Simulation summary

GAM run on orthorhombic Cs4K2Rb2SeS3 (Fmm2) finished: conventional cell volume = 2142 Å³, number of formula units Z = 4
PET-OMAD-S (machine-learned potential) run on CuAu-type LiBi finished: conventional cell volume = 46.18 Å³, number of formula units Z = 1, volume per atom = 23.09 Å³
r²SCAN run on monoclinic Bi4CuCoO8 (P2/c) finished: conventional cell volume (28 atoms) = 417.8 Å³, volume per atom = 14.92 Å³
PBE run on monoclinic NaLu4O4I5 (Pm) finished: conventional cell volume (Z = 1) = 419.2 Å³
HSE06 run on orthorhombic Al3GaSb2As2 (Amm2) finished: conventional cell volume = 436.8 Å³, number of formula units Z = 2
PBE run on tetragonal InAlO3 (I4/mcm) finished: conventional cell volume (20 atoms) = 204.5 Å³
r2SCAN+U run on trigonal LiAcMo3O8 (P3m1) finished: conventional cell volume (13 atoms) = 165.9 Å³, volume per atom = 12.76 Å³
MACE-MPA-0 (machine-learned potential) run on monoclinic CoNi3Si8 (C2/m) finished: conventional cell volume (24 atoms) = 318.6 Å³
r²SCAN run on monoclinic CaGaF5 (C2/m) finished: conventional cell volume (Z = 2) = 201.4 Å³
r2SCAN-L run on trigonal U2N2S (P-3m1) (remark: doubtful) finished: conventional cell volume = 85.39 Å³, number of formula units Z = 1
LAK run on Au2P2S6 (C2/c) finished: conventional cell volume = 1188 Å³, number of atoms in the cell = 40, volume per atom = 29.71 Å³
PBEsol run on tetragonal MoSiC2 (P-4m2) finished: conventional cell volume (4 atoms) = 46.39 Å³